When Ga2Na2O3 in C2/m, #12 is calculated with r2SCAN, the cell volume V is 367.6 Å³ and the number of formula units Z is 4.

We ran r2SCAN on strontium thioaluminate (SrAl2S4) in Cccm, #66 and found that its unit cell volume is 663.2 Å³ and its number of atoms in the cell is 28.

We ran PET-MAD-S 1.6 (machine-learned potential) on Pd2Zn3 in R-3m and found that its conventional cell volume (hexagonal axes) is 211.1 Å³ and its number of atoms in the cell is 15.

We ran PBEsol on Li2Sb in P-62m and found that its unit cell volume is 171.5 Å³ and its number of atoms in the cell is 9.

When F6MnZn in R-3, #148 is calculated with HSE06, the conventional cell volume (hexagonal axes) is 299.9 Å³, the number of atoms in the cell is 24 and the volume per atom is 12.49 Å³.

We ran r2SCAN on Co8Pt in P-31m, #162 and found that its unit cell volume is 103.0 Å³, its number of atoms in the cell is 9 and its volume per atom is 11.45 Å³.

When TaMo in Pm-3m is calculated with PBE, the volume of the unit cell is 33.62 Å³, the number of formula units Z is 1 and the volume per atom is 16.81 Å³.

When NbTi in Pm-3m, #221 is calculated with PET-OMAD-S (machine-learned potential), the unit cell volume (2 atoms) is 33.52 Å³.

We ran r2SCAN on CaPt3O6 in Immm and found that its volume of the unit cell (40 atoms) is 453.2 Å³ and its volume per atom is 11.33 Å³.

We ran MACE-MPA-0+D3(BJ) (machine-learned potential) on InGaAl2P4 in Cm and found that its cell volume is 345.2 Å³, its number of formula units Z is 2 and its volume per atom is 21.58 Å³.

We ran PBEsol on molybdenum mononitride (MoN) in P6_3/mmc, #194 and found that its cell volume (Z = 4) is 78.61 Å³ and its volume per atom is 9.826 Å³.

We ran r2SCAN on Li3P2Tb in P-3m1, #164 and found that its unit cell volume is 97.08 Å³, its number of atoms in the cell is 6 and its volume per atom is 16.18 Å³.

When AuPt3Zn8 in I4/mmm, #139 is calculated with r2SCAN, the unit cell volume (Z = 2) is 417.8 Å³.

When Ca2OPo in P4/nmm, #129 is calculated with GAM, the unit cell volume is 204.2 Å³, the number of atoms in the cell is 8 and the volume per atom is 25.52 Å³.

We ran r2SCAN on Ag3Ba2P4Ta in P4_2/nnm, #134 and found that its volume of the conventional unit cell is 466.8 Å³ and its number of formula units Z is 2.

We ran vdW-DF-C09 on Ca2NbO6Pb in P4/mmm, #123 and found that its unit-cell volume (Z = 1) is 144.0 Å³.